DFT results

ScGaO3 (R-3, #148), conduction-band electrons
functional: HSE06 + SOC
thermoelectric power at 300 K and a carrier density of 1e+18 cm⁻³: -762 μV/K
thermoelectric power at 300 K and a carrier density of 1e+19 cm⁻³: -564 μV/K
thermoelectric power at 300 K and a carrier density of 1e+20 cm⁻³: -367 μV/K
thermoelectric power at 300 K and a carrier density of 1e+21 cm⁻³: -181 μV/K

2H β-gallium selenide, holes in the valence band
functional: HSE06 + SOC
thermoelectric power at 300 K and a carrier density of 1e+18 cm⁻³: 431 μV/K
thermoelectric power at 300 K and a carrier density of 1e+19 cm⁻³: 238 μV/K
thermoelectric power at 300 K and a carrier density of 1e+20 cm⁻³: 84 μV/K
thermoelectric power at 300 K and a carrier density of 1e+21 cm⁻³: 6 μV/K

LiBa2Si3 (Fddd), holes
functional: HSE06 + SOC
thermoelectric power at 300 K and a carrier density of 1e+18 cm⁻³: 575 μV/K
thermoelectric power at 300 K and a carrier density of 1e+19 cm⁻³: 416 μV/K
thermoelectric power at 300 K and a carrier density of 1e+20 cm⁻³: 221 μV/K
thermoelectric power at 300 K and a carrier density of 1e+21 cm⁻³: 48 μV/K

C8H8O4Zn (P-1, #2), holes in the valence band
functional: r2SCAN + SOC
remark: The holes are so heavy that they may hop rather than move in bands, which the calculation assumes
thermoelectric power at 300 K and a carrier density of 1e+18 cm⁻³: 718 μV/K
thermoelectric power at 300 K and a carrier density of 1e+19 cm⁻³: 520 μV/K
thermoelectric power at 300 K and a carrier density of 1e+20 cm⁻³: 322 μV/K
thermoelectric power at 300 K and a carrier density of 1e+21 cm⁻³: 120 μV/K

Ag3GeF7 (Cm, #8), conduction-band electrons
functional: r2SCAN + SOC
thermoelectric power at 300 K and a carrier density of 1e+18 cm⁻³: -425 μV/K
thermoelectric power at 300 K and a carrier density of 1e+19 cm⁻³: -232 μV/K
thermoelectric power at 300 K and a carrier density of 1e+20 cm⁻³: -79 μV/K

ditellurium pentoxide (P21, #4), holes in the valence band
functional: r2SCAN + SOC
thermoelectric power at 300 K and a carrier density of 1e+18 cm⁻³: 691 μV/K
thermoelectric power at 300 K and a carrier density of 1e+19 cm⁻³: 493 μV/K
thermoelectric power at 300 K and a carrier density of 1e+20 cm⁻³: 296 μV/K
thermoelectric power at 300 K and a carrier density of 1e+21 cm⁻³: 112 μV/K

NaBrO2·3H2O (P-1, #2), holes in the valence band
functional: r2SCAN + SOC
remark: The holes are so heavy that they may hop rather than move in bands, which the calculation assumes
thermoelectric power at 300 K and a carrier density of 1e+18 cm⁻³: 683 μV/K
thermoelectric power at 300 K and a carrier density of 1e+19 cm⁻³: 485 μV/K
thermoelectric power at 300 K and a carrier density of 1e+20 cm⁻³: 289 μV/K
thermoelectric power at 300 K and a carrier density of 1e+21 cm⁻³: 104 μV/K

ramsdellite TiO2 (Pnma), electrons
functional: HSE06 + SOC
thermoelectric power at 300 K and a carrier density of 1e+18 cm⁻³: -693 μV/K
thermoelectric power at 300 K and a carrier density of 1e+19 cm⁻³: -495 μV/K
thermoelectric power at 300 K and a carrier density of 1e+20 cm⁻³: -298 μV/K
thermoelectric power at 300 K and a carrier density of 1e+21 cm⁻³: -117 μV/K

15R-zinc sulfide (R3m, #160), conduction-band electrons
functional: HSE06 + SOC
thermoelectric power at 300 K and a carrier density of 1e+18 cm⁻³: -290 μV/K
thermoelectric power at 300 K and a carrier density of 1e+20 cm⁻³: -32 μV/K

MgGaAlTe4 (I-4, #82), conduction-band electrons
functional: r2SCAN + SOC
thermoelectric power at 300 K and a carrier density of 1e+18 cm⁻³: -366 μV/K
thermoelectric power at 300 K and a carrier density of 1e+19 cm⁻³: -180 μV/K
thermoelectric power at 300 K and a carrier density of 1e+20 cm⁻³: -55 μV/K

LaIrO3 (Pnma, #62), conduction-band electrons
functional: HSE06 + SOC
thermoelectric power at 300 K and a carrier density of 1e+18 cm⁻³: -616 μV/K
thermoelectric power at 300 K and a carrier density of 1e+19 cm⁻³: -419 μV/K
thermoelectric power at 300 K and a carrier density of 1e+20 cm⁻³: -233 μV/K
thermoelectric power at 300 K and a carrier density of 1e+21 cm⁻³: -100 μV/K

MgCd4S5 (R3m, #160), holes in the valence band
functional: HSE06 + SOC
thermoelectric power at 300 K and a carrier density of 1e+18 cm⁻³: 550 μV/K
thermoelectric power at 300 K and a carrier density of 1e+19 cm⁻³: 354 μV/K
thermoelectric power at 300 K and a carrier density of 1e+20 cm⁻³: 172 μV/K
thermoelectric power at 300 K and a carrier density of 1e+21 cm⁻³: 57 μV/K

CoSc7Cl12 (R-3, #148), conduction-band electrons
functional: r2SCAN + SOC
remark: The undoped crystal's own electrons and holes change the coefficient by 10 μV/K or more up to 10²⁰ per cm³ at 300 K, up to 10²¹ at 600 K and up to 10²¹ at 900 K, and the second set's often at heavier doping and lower temperature too. Those values, of which some even have their sign reversed, hang on the gap, and on giving electrons and holes the same relaxation time. r2SCAN usually makes a gap too narrow. HSE06 gives these bands a gap of 0.65 eV; The electrons are so heavy that they may hop rather than move in bands, which the calculation assumes
thermoelectric power at 300 K and a carrier density of 1e+18 cm⁻³: 337 μV/K
thermoelectric power at 300 K and a carrier density of 1e+19 cm⁻³: 249 μV/K
thermoelectric power at 300 K and a carrier density of 1e+20 cm⁻³: -257 μV/K
thermoelectric power at 300 K and a carrier density of 1e+21 cm⁻³: -139 μV/K

H-type lanthanum disilicate, holes in the valence band
functional: r2SCAN + SOC
remark: The holes are so heavy that they may hop rather than move in bands, which the calculation assumes
thermoelectric power at 300 K and a carrier density of 1e+18 cm⁻³: 703 μV/K
thermoelectric power at 300 K and a carrier density of 1e+19 cm⁻³: 504 μV/K
thermoelectric power at 300 K and a carrier density of 1e+20 cm⁻³: 307 μV/K
thermoelectric power at 300 K and a carrier density of 1e+21 cm⁻³: 111 μV/K

HfSnO3 (R-3, #148), conduction-band electrons
functional: r2SCAN + SOC
thermoelectric power at 300 K and a carrier density of 1e+18 cm⁻³: -676 μV/K
thermoelectric power at 300 K and a carrier density of 1e+19 cm⁻³: -478 μV/K
thermoelectric power at 300 K and a carrier density of 1e+20 cm⁻³: -281 μV/K
thermoelectric power at 300 K and a carrier density of 1e+21 cm⁻³: -92 μV/K

Ba2HfSnO6 (Fm-3m, #225), conduction-band electrons
functional: r2SCAN + SOC
thermoelectric power at 300 K and a carrier density of 1e+18 cm⁻³: -394 μV/K
thermoelectric power at 300 K and a carrier density of 1e+19 cm⁻³: -215 μV/K
thermoelectric power at 300 K and a carrier density of 1e+20 cm⁻³: -116 μV/K
thermoelectric power at 300 K and a carrier density of 1e+21 cm⁻³: -37 μV/K